Calculated properties

crystal; space group; case; theory; remark; result
Y2NiRuGa4; Amm2, orthorhombic; -; DFT (r2SCAN); -; resistivity–mean free path product along the worst axis 27.3 ×10⁻¹⁶ Ω m²
Ca10(AsO4)6(O2); P-3, trigonal; start: r²SCAN; G0W0@r²SCAN; -; "lowest direct QP gap from one-shot GW starting from r2SCAN 5.75 eV; direct QP gap minus fundamental QP gap (G_0W_0 from r2SCAN) 0.00 eV"
MoTlOCl4; C2, monoclinic; +3% axial strain in the [001] direction; r²SCAN50; -; largest local magnetic moment (spin contribution) 0.945 μB
Cu2MnSnTe4; I-42m, tetragonal; -; r²SCAN+rVV10; -; "formation energy relative to the convex hull 23 meV atom⁻¹; cohesive energy 3.40 eV/atom; ρ 5.83 g/cc; energy of formation including the spin-orbit interaction -0.238 eV/atom"
CaCoRuGe2; I-4m2, tetragonal; -; PET-OMat-S (machine-learned potential); -; "C44 51.69 GPa; Poisson's ratio νH in the Hill approximation 0.267; longitudinal sound velocity vl (polycrystalline) 5.095 km s⁻¹; transverse elastic wave velocity in the polycrystal 2.871 km s⁻¹; Debye temperature from elastic wave velocities 366.0 K"
YIr2CuB; P4/mmm; -; DFT (r2SCAN); -; "interband part of Im ε(ω) at a photon energy of 0.5 eV 11; interband part of Im ε(ω) at a photon energy of 0.75 eV 8.4; interband part of Im ε(ω) at a photon energy of 1 eV 7.0; interband part of Im ε(ω) at a photon energy of 1.25 eV 12; interband part of Im ε(ω) at a photon energy of 1.5 eV 21; interband part of Im ε(ω) at a photon energy of 2 eV 20"
PtCd; P213, cubic; -; hybrid DFT (HSE06); -; calculated VBM–CBM gap 0.00 eV
CuCo3S8; R-3; -; DFT (r2SCAN); -; compression modulus 109 GPa
Al4Ni3Ag; P-4m2; -; r²SCAN-L; doubtful: it includes the strain energy of another functional's geometry; E_form -0.30 eV/atom
bismuth thiophosphate; Ibca, orthorhombic; (112) facet, S-terminated, with S, half a plane of S and 2 S beneath, from the bulk band edges; r²SCAN+rVV10; -; surface EA 4.70 eV
HfZrAs2S2; Imm2, orthorhombic; -; DFT (r2SCAN); -; "Zr NQCC (absolute value) 12.1 MHz; frequency of the uppermost Zr NQR line 3.33 MHz; principal EFG component Vzz at the As site 19.8 ×10²¹ V/m²; η of the EFG at As 0.43; As NQCC (absolute value) 149 MHz; frequency of the uppermost As NQR line 76.5 MHz"
PrOBr(001)/BaSnO3(100); -; -; r²SCAN+rVV10; -; "work per unit area to separate the interface into two free surfaces 0.457 J m-2; shortest nearest-neighbor distance across the interface 2.90 Å; interfacial dipole -1.12 eV"
BaNiF5; P212121, orthorhombic; -; r²SCAN+U; -; Ni atomic magnetic moment μ(Ni) 0.94 μB
MgTiAu4; Cmmm; -; DFT (r2SCAN); -; "elastic modulus c44 61.9 GPa; elastic modulus c55 13.7 GPa; elastic modulus c66 65.9 GPa"
Ta14NbRu; Cmmm, orthorhombic; -; DFT (r2SCAN); -; "ε1 at 633 nm -3.0; dielectric loss factor ε″ at 633 nm wavelength 16"
Ti2TcCo; Fm-3m; pair: Co Tc; a learned potential; -; "minimum ΔE_swap for one atom pair (MLIP energies and geometries, no DFT relaxation) 0.29 eV; energy above the parent crystal of the most favorable other chemical ordering, from a machine-learning interatomic potential in cells optimized by it and not by DFT (smallest cells, or any if clearly below the parent) 6 meV atom⁻¹"